crystal & symmetry & system & functional & remark & result & experimental value \\
\hline
Mo3As2P & No. 155 & - & GGA-PBEsol & - & average linear thermal expansion coefficient at 300 K 5.878 ×10⁻⁶ K⁻¹; Grüneisen γ(300 K) 1.502; constant-pressure heat capacity (Cp) at 300 K 136.14 J/(mol K); S_298.15 149.58 J/(mol K) & - \\
GaS & Pnnm & - & GGA-PBEsol & - & average linear thermal expansion coefficient at 300 K 12.09 ×10⁻⁶ K⁻¹; Grüneisen γ(300 K) 0.309; constant-pressure heat capacity (Cp) at 300 K 45.18 J/(mol K); S_298.15 58.54 J/(mol K) & GaS (P63/mmc): heat capacity 10.998 cal/(mol K) (298 K), standard entropy 13.8 cal/(mol K) (298 K) \\
CaF2-type platinum dialuminide (PtAl2) & - & - & PET-OMAD-S (machine-learned potential) & - & average linear thermal expansion coefficient at 300 K 7.994 ×10⁻⁶ K⁻¹; Grüneisen γ(300 K) 1.449; constant-pressure heat capacity (Cp) at 300 K 68.64 J/(mol K); S_298.15 86.52 J/(mol K) & - \\
MgAuSb & No. 216 & - & GGA-PBEsol & - & average linear thermal expansion coefficient at 300 K 14.08 ×10⁻⁶ K⁻¹; Grüneisen γ(300 K) 1.893; constant-pressure heat capacity (Cp) at 300 K 73.92 J/(mol K); S_298.15 118.83 J/(mol K) & - \\
alpha-copper indium diselenide (CuInSe2) & - & - & GGA-PBEsol & - & average linear thermal expansion coefficient at 300 K 6.648 ×10⁻⁶ K⁻¹; Grüneisen γ(300 K) 0.763; constant-pressure heat capacity (Cp) at 300 K 95.96 J/(mol K); S_298.15 158.76 J/(mol K) & linear thermal expansion coefficient 6.6 10⁻⁶/K, standard entropy 163 J/(mol K) (298 K, EMF) \\
B2 MgTl & - & - & GGA-PBEsol & - & average linear thermal expansion coefficient at 300 K 28.51 ×10⁻⁶ K⁻¹; Grüneisen γ(300 K) 1.962; constant-pressure heat capacity (Cp) at 300 K 51.72 J/(mol K); S_298.15 97.32 J/(mol K) & - \\
LaY2AlN & No. 123 & - & GGA-PBEsol & - & average linear thermal expansion coefficient at 300 K 7.851 ×10⁻⁶ K⁻¹; Grüneisen γ(300 K) 1.177; constant-pressure heat capacity (Cp) at 300 K 117.25 J/(mol K); S_298.15 164.25 J/(mol K) & - \\
HfPdGe & No. 62 & - & GGA-PBEsol & - & average linear thermal expansion coefficient at 300 K 8.978 ×10⁻⁶ K⁻¹; Grüneisen γ(300 K) 1.962; constant-pressure heat capacity (Cp) at 300 K 72.09 J/(mol K); S_298.15 103.41 J/(mol K) & - \\
magnesium hydride (MgH2) & No. 62 & - & GGA-PBEsol & doubtful & average linear thermal expansion coefficient at 300 K 24.67 ×10⁻⁶ K⁻¹; Grüneisen γ(300 K) 2.002; constant-pressure heat capacity (Cp) at 300 K 37.35 J/(mol K); S_298.15 33.03 J/(mol K) & MgH2 (P42/mnm): heat capacity 35.4 J/(mol K) (single crystal, 298 K), standard entropy 31 J/(mol K) (298 K) \\
beta-Ga2O3 & C2/m & - & r²SCAN & - & average linear thermal expansion coefficient at 300 K 4.636 ×10⁻⁶ K⁻¹; Grüneisen γ(300 K) 0.877; constant-pressure heat capacity (Cp) at 300 K 91.70 J/(mol K); S_298.15 85.95 J/(mol K) & linear thermal expansion coefficient 7 10⁻⁶/K, heat capacity 91.8 J/(mol K) (298 K), standard entropy 85 J/(mol K) (β, monoclinic) \\
A15 Mo3Sn & - & - & r²SCAN & - & average linear thermal expansion coefficient at 300 K 6.473 ×10⁻⁶ K⁻¹; Grüneisen γ(300 K) 1.888; constant-pressure heat capacity (Cp) at 300 K 95.88 J/(mol K); S_298.15 122.16 J/(mol K) & - \\
Ti4Pt4SnSi3 & P-43m & - & GGA-PBEsol & - & average linear thermal expansion coefficient at 300 K 6.641 ×10⁻⁶ K⁻¹; Grüneisen γ(300 K) 1.587; constant-pressure heat capacity (Cp) at 300 K 273.2 J/(mol K); S_298.15 334.7 J/(mol K); linear birefringence (e-ray index minus o-ray index) 0.000 & - \\
antifluorite magnesium stannide (Mg2Sn) & No. 225 & - & GGA-PBEsol & - & average linear thermal expansion coefficient at 300 K 16.63 ×10⁻⁶ K⁻¹; Grüneisen γ(300 K) 1.443; constant-pressure heat capacity (Cp) at 300 K 72.21 J/(mol K); S_298.15 103.89 J/(mol K) & linear thermal expansion coefficient 16 10⁻⁶/K (300 K), Grüneisen parameter 1.27 (high-temperature value, thermal expansion), heat capacity 72.5 J/(mol K) (300 K), standard entropy 101.5 J/(mol K) (298 K) \\
ZrSnPt6 & Fm-3m & - & r²SCAN & - & average linear thermal expansion coefficient at 300 K 10.70 ×10⁻⁶ K⁻¹; Grüneisen γ(300 K) 3.009; constant-pressure heat capacity (Cp) at 300 K 200.56 J/(mol K); S_298.15 332.56 J/(mol K) & - \\
Ti2Pt2SiGe & P-4m2 & - & PET-OMAD-S (machine-learned potential) & - & average linear thermal expansion coefficient at 300 K 7.352 ×10⁻⁶ K⁻¹; Grüneisen γ(300 K) 1.639; constant-pressure heat capacity (Cp) at 300 K 137.46 J/(mol K); S_298.15 172.50 J/(mol K) & - \\
B2 CoGa & No. 221 & P = 6 GPa & GGA-PBEsol & - & average linear thermal expansion coefficient at 300 K 10.04 ×10⁻⁶ K⁻¹; Grüneisen γ(300 K) 1.995; constant-pressure heat capacity (Cp) at 300 K 47.40 J/(mol K); S_298.15 55.52 J/(mol K) & - \\